First-principles data

Crystal, Space group, Functional, CIELAB lightness, Color coordinate a*, CIE 1976 b* coordinate, C*
Zr3Cu6Ga5, Immm, r2SCAN, 77, 0.00, 7, 7
YGa2Al2, I4/mmm, r2SCAN, 81, 1, 2, 2
SrPdPt2Si2, P-3m1, r2SCAN, 83, -5, 14, 15
Co5Ni4, I4/mmm, r2SCAN, 83, 1, 0.00, 1